First-principles data

compound; symmetry; method; remark; result
rhombohedral In1 Se3 Si1; R3̄; r2SCAN+rVV10; -; magnetic moment 0.00 μB per formula unit
hexagonal Ag2 La3 Mg4; P6̄; DFT-PBE; -; magnetic moment per formula unit 0.00 μB
cubic Fe6 Ga2 N1; Fm3̄m; DFT-HSE06; other calculations of this phase find no net moment; total magnetic moment 18.67 μB/formula unit
trigonal Be1 Ni1 Si3; P3m1; DFT-r2SCAN; -; net magnetic moment 0.00 μB/formula unit
orthorhombic Co1 Mn2 Si1; Pnma; r2SCAN+rVV10; -; net moment per formula unit 0.00 μB
orthorhombic Ga1 Gd4 S9 Sb1; Aea2; DFT-r2SCAN; in its own antiferromagnetic order; magnetic moment 0.00 μB/formula unit
KNa2FeF6; Fm-3m; r2SCAN+U; the magnetic order is undecided; net moment per formula unit 0.00 μB
CdAu2SnS4; P-1; HSEsol; -; net moment 0.00 μB/formula unit
triclinic Al3 Ca1 O16 Rb1 Si5; P1̄; r2SCAN+rVV10; -; total spin moment per formula unit 0.00 μB
cubic Co1 Ti1; Pm3̄m; DFT-r2SCAN; -; total magnetic moment 0.89 μB/formula unit
monoclinic Cr2 Mg2 O7; C2/m; HSEsol; -; net magnetic moment 2.00 μB/formula unit
trigonal cesium hexafluoromanganate(IV) (Cs₂MnF₆); P3̄m1; DFT-r2SCAN; another spin order may be lower; net magnetic moment 3.00 μB/formula unit
cubic Al1 Cu2 Ti1; Fm3̄m; DFT-r2SCAN; -; net moment 0.00 μB/formula unit
monoclinic Ag1 As2 Na2; C2/m; DFT-r2SCAN; -; M_tot 0.00 μB per formula unit
orthorhombic Ag1 Ca2 Ge4 Mn3; C222; DFT-r2SCAN; another spin order may be lower; total spin moment 12.13 μB/formula unit
TiCo3Al2; P4/mmm; DFT-PBEsol; -; total magnetization per formula unit 0.42 μB